Computed values

## trigonal Ba3Pd4Zn2In2 (P-3m1, No. 164)
r²SCAN results
energy above the hull (EAH): 118 meV/atom
energy of cohesion: 3.28 eV per atom
total density of states (TDOS) at E_F: 0.36 per eV per atom
Sommerfeld parameter γ from the bare DOS at E_F: 9.5 mJ/(mol K²)
volumetric mass density: 6.75 g cm⁻³

## rhombohedral Sc3In3HfSe8 (R-3m, No. 166)
r2SCAN+rVV10 results
vibrational entropy at 50 K: 104 J/(mol K)
vibrational entropy at 100 K: 255 J/(mol K)
vibrational entropy at 200 K: 474 J/(mol K)
vibrational entropy at 298 K: 615 J/(mol K)
vibrational entropy at 600 K: 870 J/(mol K)
vibrational entropy at 1000 K: 1060 J/(mol K)

## tetragonal NiGaGe (P4/nmm, No. 129)
PBEsol+DMFT results
coefficient of the T-linear term in the electronic heat capacity: 2.817 mJ/(mol K²)

## triclinic Y4NiMn3O12 (P-1, No. 2)
r2SCAN+U, quasi-harmonic to first order, at constant pressure, with the electrons' part, if any results
constant-pressure heat capacity C_p at 300 K calculated with r2SCAN+U: 396 J/(mol K)

## orthorhombic RuCoRh (Pmm2, No. 25)
PBEsol+DMFT results
coefficient of the T-linear term in the electronic heat capacity: 17.499 mJ/(mol K²)

## orthorhombic CuPdSnS4 (Imma, No. 74)
r²SCAN results
energy above the hull (EAH): 22 meV/atom
energy of cohesion: 3.72 eV per atom
total density of states (TDOS) at E_F: 0.27 per eV per atom
Sommerfeld parameter γ from the bare DOS at E_F: 4.41 mJ/(mol K²)
volumetric mass density: 5.17 g cm⁻³
heat of formation with spin-orbit effects included: -0.420 eV per atom

## monoclinic Ge2P2S6 (P21/c, No. 14)
r²SCAN results
constant-volume heat capacity at 50 K: 65 J/(mol K)
constant-volume heat capacity at 100 K: 126 J/(mol K)
constant-volume heat capacity at 200 K: 188 J/(mol K)
constant-volume heat capacity at 298 K: 215 J/(mol K)
constant-volume heat capacity at 600 K: 239 J/(mol K)
constant-volume heat capacity at 1000 K: 246 J/(mol K)

## IrZn5 (P3m1), element: Zn
r2SCAN, harmonic results
first phonon band gap edge ratio from r2SCAN (upper/lower, 1 when there is no gap): 1
zero-point energy (r2SCAN): 25.2 meV/atom
r2SCAN vibrational entropy at 298 K: 230.4 J/(mol K)
average vibrational frequency of Zn (r2SCAN): 140 1/cm
r²SCAN average force constant of zinc: 88 N/m
r2SCAN rms vibrational amplitude of Zn per Cartesian direction at 0 K: 0.0475 Å

## ZrTaFe (Imma)
r²SCAN results
energy above the hull (EAH): 44 meV/atom
energy of cohesion: 6.16 eV per atom
total density of states (TDOS) at E_F: 0.58 per eV per atom
Sommerfeld parameter γ from the bare DOS at E_F: 4.14 mJ/(mol K²)
volumetric mass density: 10.43 g cm⁻³
heat of formation with spin-orbit effects included: -0.065 eV per atom

## SmTl (P4/mmm)
r²SCAN results
remark: 4f levels left out
total density of states (TDOS) at E_F: 0.58 per eV per atom
Sommerfeld parameter γ from the bare DOS at E_F: 2.72 mJ/(mol K²)
volumetric mass density: 10.48 g cm⁻³
net magnetisation without the 4f contribution: 0.00 μB per formula unit
D(E_F) with spin-orbit interaction: 0.56 per eV per atom

## Hf3Co2Cu3 (P-62m)
r²SCAN results
energy above the hull (EAH): 132 meV/atom
energy of cohesion: 5.19 eV per atom
total density of states (TDOS) at E_F: 0.66 per eV per atom
Sommerfeld parameter γ from the bare DOS at E_F: 12.48 mJ/(mol K²)
volumetric mass density: 11.48 g cm⁻³
heat of formation with spin-orbit effects included: -0.166 eV per atom

## YScMn2Ge2C (Cm)
r²SCAN results
energy above the hull (EAH): 31 meV/atom
energy of cohesion: 4.89 eV per atom
total density of states (TDOS) at E_F: 0.40 per eV per atom
Sommerfeld parameter γ from the bare DOS at E_F: 6.65 mJ/(mol K²)
volumetric mass density: 5.83 g cm⁻³